DFT results

We ran DFT-PBEsol on Hg3CdS4 in R3m and found that its volume per atom is 25.3 Å³ per atom.
When Ru4ScGe3 in I4/mmm is calculated with DFT (r2SCAN), the volume per atom is 14.0 Å³ per atom.
When Ca_Ga–Ti_Ga in β-Ga2O3 in C2/m is calculated with PBE0, the binding energy of the complex ((Ca_Ga–Ti_Ga)[+] from Ca_Ga[0] + Ti_Ga[+], energy released on pairing) is 0.42 eV and the binding energy of the complex ((Ca_Ga–Ti_Ga)[0] from Ca_Ga[-] + Ti_Ga[+], energy released on pairing) is 0.70 eV.
We ran hybrid DFT (HSE06) on Y2MnZrS6 in R3 (-0.8% biaxial strain in the (10-10) plane) and found that its largest local magnetic moment (spin contribution) is 4.503 μ_B, its ΔE vs. the undeformed cell is 0.972 meV atom⁻¹ and its ⟨σ_∥⟩ (tension positive) is -0.785 GPa.